DFT results

When tetragonal CaTiO3 is calculated with HSE, the unit cell volume is 222.9 Å³ and the number of atoms in the cell is 20. When V6Pd2CuAu intermetallic (Amm2, orthorhombic) is calculated with r²SCAN, the unit cell volume (Z = 2) is 276.5 Å³ and the volume per atom is 13.83 Å³. When Y2MnPd3Si4 (P-4m2) is calculated with r²SCAN, the unit cell volume is 169.7 Å³, the number of atoms in the cell is 10 and the volume per atom is 16.97 Å³. When ZrGeO4 (R-3m, rhombohedral) is calculated with PET-MAD-S 1.6 (machine-learned potential), the unit cell volume (hexagonal axes) is 913.9 Å³, the number of formula units Z is 6 and the volume per atom is 25.39 Å³. We ran r²SCAN on the copper zinc oxide Cu2ZnO4 (I4_1/amd, tetragonal) and found that its unit cell volume (28 atoms) is 305.8 Å³. We ran HSE06+D3(BJ) on TaSiTe (P4/nmm, tetragonal) and found that its unit cell volume is 116.3 Å³ and its number of formula units Z is 2. We ran r²SCAN on Ca3ZnO (Imma) and found that its unit cell volume is 441.8 Å³ and its number of formula units Z is 4. When the hafnium nickel silicide HfNi2Si2 (I4/mmm, tetragonal) is calculated with GGA-PBEsol, the unit cell volume (Z = 2) is 132.4 Å³. When 3R-NbS2 (R3m, rhombohedral) is calculated with r²SCAN+D3(BJ), the unit cell volume (hexagonal axes) is 174.9 Å³ and the number of formula units Z is 3. We ran r²SCAN on AmP (Fm-3m) and found that its unit cell volume is 189.7 Å³, its number of atoms in the cell is 8 and its volume per atom is 23.71 Å³. We ran PET-OMat-S (machine-learned potential) on CoNi2Cu2 intermetallic (I4/mmm, tetragonal) and found that its unit cell volume (Z = 2) is 111.9 Å³. When the indium tin antimonide InSnSb (F-43m, cubic) is calculated with PBEsol+D3(BJ), the unit cell volume is 359.0 Å³, the number of atoms in the cell is 12 and the volume per atom is 29.92 Å³. We ran MACE-MPA-0 (machine-learned potential) on the zirconium hafnium nitride ZrHfN2 (P-6m2, hexagonal) and found that its unit cell volume is 47.83 Å³, its number of formula units Z is 1 and its volume per atom is 11.96 Å³. When the magnesium silver boride Mg2Ag6B (Fm-3m, cubic) is calculated with HSE, the unit cell volume (Z = 4) is 614.1 Å³ and the volume per atom is 17.06 Å³. When the lanthanum iron germanide LaFe2Ge2 (I4/mmm, tetragonal) is calculated with PET-MAD-S 1.6 (machine-learned potential), the unit cell volume (Z = 2) is 172.6 Å³. We ran MACE-MPA-0 (machine-learned potential) on fergusonite YNbO4 and found that its unit cell volume is 308.8 Å³ and its number of formula units Z is 4. We ran Stillinger-Weber (force field) on wurtzite ZnS (P6_3mc, hexagonal) and found that its unit cell volume (Z = 2) is 78.97 Å³. We ran PET-OMat-S (machine-learned potential) on TiNb2N3 (P4/mmm) and found that its unit cell volume is 127.6 Å³, its number of atoms in the cell is 12 and its volume per atom is 10.63 Å³. When V2W2O11 (C2/m) is calculated with r²SCAN+U+rVV10, the unit cell volume is 390.3 Å³ and the number of atoms in the cell is 30. We ran GGA-PBEsol on ScAlN2 (Cm) and found that its unit cell volume (24 atoms) is 283.4 Å³. When ThSn (Fm-3m) is calculated with r²SCAN, the unit cell volume is 265.0 Å³, the number of atoms in the cell is 8 and the volume per atom is 33.12 Å³. We ran revPBE on Nb3Mo3Al2 intermetallic (R32, rhombohedral) and found that its unit cell volume (hexagonal axes) is 396.9 Å³, its number of atoms in the cell is 24 and its volume per atom is 16.54 Å³. We ran GGA-PBEsol on cubic CsFeO2 (remark: not the ground state; doubtful) and found that its unit cell volume (32 atoms) is 572.7 Å³ and its volume per atom is 17.90 Å³. We ran r²SCAN on the calcium neodymium tantalum oxide Ca2NdTaO6 (Pc, monoclinic) and found that its unit cell volume (Z = 2) is 268.2 Å³. When Ca4SbBr5 (C2/m, monoclinic) is calculated with GGA-PBEsol, the unit cell volume is 648.9 Å³ and the number of formula units Z is 2. When Ta3NbAsP3 (Cm, monoclinic) is calculated with r²SCAN, the unit cell volume (16 atoms) is 259.0 Å³ and the volume per atom is 16.19 Å³. When FeNb2O6 (C2/m) is calculated with r²SCAN, the unit cell volume is 222.2 Å³ and the number of atoms in the cell is 18. We ran PET-OMAD-S (machine-learned potential) on YScInN3 (Imm2) and found that its unit cell volume is 152.3 Å³ and its number of atoms in the cell is 12. We ran r²SCAN on Ca5Ag2Au (I4/mcm) and found that its unit cell volume (32 atoms) is 917.8 Å³. We ran GGA-PBEsol on Ag3ScIn2Te6 (C2) and found that its unit cell volume is 788.3 Å³ and its number of atoms in the cell is 24. We ran r²SCAN+rVV10 on Ba2AgO2F (R-3m, rhombohedral) and found that its unit cell volume (hexagonal axes, 18 atoms) is 397.3 Å³. When Sc2Al intermetallic (P6_3/mmc, hexagonal) is calculated with r²SCAN, the unit cell volume (6 atoms) is 127.7 Å³.